Calculated properties

- cubic Ba2BiScO6 (Fm-3m): r2SCAN meta-GGA volume 14.7 Å³ per atom
- DyRh3C (Pm-3m): r2SCAN meta-GGA shear modulus 83.3 GPa, Young's modulus 222 GPa, Poisson ratio 0.33, density 11.3 g/cm³, hydrostatic bulk modulus 216 GPa, universal anisotropy index 0.01
- trigonal LaScAu2Ga2 (P-3m1): r2SCAN meta-GGA quadrupole coupling size (Sc) 8.33 MHz, highest NQR line (Sc) 1.79 MHz, field gradient Vzz (Ga) 8.33 ×10²¹ V/m², field gradient's asymmetry (Ga) 0.00, quadrupole coupling size (Ga) 34.4 MHz, highest NQR line (Ga) 17.2 MHz
- Sr2AuN (Cmcm): r2SCAN meta-GGA field gradient Vzz (N) -0.67 ×10²¹ V/m², quadrupole coupling size (N) 0.333 MHz, highest NQR line (N) 0.267 MHz
- rhombohedral MgCd2Hg2Te5 (R3m), (0001) biaxial strain, ε = -1%: MVS computed band gap 1.71 eV
- orthorhombic Y2NCl3 (Pbcn): r2SCAN meta-GGA (remark: without LO-TO splitting) highest zone-center phonon 636 cm⁻¹
- cubic MgHf3N (Pm-3m): N12 (remark: without LO-TO splitting) highest zone-center phonon 576 cm⁻¹
- cubic Hf2Co6B (Fm-3m): PBEsol+DMFT largest lasting moment of a d shell in the paramagnet 0.238 μB, largest instantaneous moment of a d shell 1.416 μB, mass enhancement of the quasiparticles 1.524
- cubic Ge (110) covered by orthorhombic Sr3Sn2O7 (100), coincidence cell 2: r2SCAN+rVV10 work of separation 0.743 J/m², shortest distance across 1.91 Å, interface dipole -2.78 eV
- (101)-oriented tetragonal Zr2Pd2GaBi surface (I-42d), top layer a half-occupied layer of Pd, then ZrBi, Pd and ZrGa: r2SCAN meta-GGA computed gap at face 0.31 eV
- tetragonal PtZn2Au (P4/mmm): r2SCAN meta-GGA density of states within about 0.4 eV of the Fermi level 0.276 states/eV per atom, highest zone-centre vibration of the computed cell 193.7 cm⁻¹, energy of mixing from PtAu3 and PtZn3 in the P4/mmm structure -237.1 meV/atom
- trigonal KPrSnTe3 (P3m1): r2SCAN+rVV10 density 5.24 g/cm³, energy above competing phases 29 meV/atom
- K3BAs2 (C2/c): r2SCAN + spin-orbit coupling valence spin splitting 0.00 meV, valence spin splitting coefficient α 0.00 eV Å, conduction spin splitting 0.00 meV, conduction spin splitting coefficient α 0.00 eV Å
- tetragonal SrPd2Si2 (I4/mmm): r2SCAN meta-GGA density 6.40 g/cm³, energy above competing phases -12 meV/atom, cohesive energy 4.63 eV/atom, states at Fermi level 0.54 per eV per atom
- (11-20)-oriented rhombohedral In7S10 surface (R32), top layer 2 S, then 2 In, from the bulk band edges: r2SCAN+rVV10 surface electron affinity 4.82 eV
- Li2CuCoF6 (P21/c): r2SCAN+U nearest neighbours (Cu–F) 1.89 Å, nearest neighbours (Li–F) 1.89 Å, nearest neighbours (Co–F) 2.02 Å
- scheelite calcium wolframate: vdW-DF-cx lattice constant a 5.231 Å, lattice constant c 11.291 Å; vs measured: a = 5.243, c = 11.376 Å (scheelite, single crystal, single-crystal X-ray diffraction)
- tetragonal KAg2SbS4 (I-42m): RPBE formation energy -0.37 eV per atom
- Ba4NTe (C2/c): r2SCAN+rVV10 nearest neighbours (Ba–N) 2.48 Å, nearest neighbours (Ba–Te) 3.55 Å
- orthorhombic GeAsS (Pnna), 600 K: r2SCAN+rVV10 frequency below which heat is carried (50%) 36 cm-1, frequency below which heat is carried (90%) 85 cm-1
- tetragonal Cu2ZnSnS4 (copper zinc tin sulphide) (P-42c), 300 K: r2SCAN meta-GGA median free path (heat carriers) 210 nm, median speed (heat carriers) 2.5 km/s, median lifetime (heat carriers) 66 ps
- Tb2Ti2O7 (Fd-3m): r2SCAN meta-GGA bulk over shear modulus 1.86, longitudinal sound speed 7.27 km/s, transverse sound speed 4.07 km/s, mean sound speed 4.53 km/s, Debye temperature 593 K, minimum lattice thermal conductivity 1.7 W/(m K)
- cubic Ho3TlN (Pm-3m): r2SCAN meta-GGA bulk modulus 99 GPa
- trigonal MgRuF6 (P-31c): r2SCAN and HSE06 strongest infrared line 545 cm-1, strongest infrared line's intensity 753 km/mol, total infrared intensity 2659 km/mol, highest polar longitudinal frequency 698 cm-1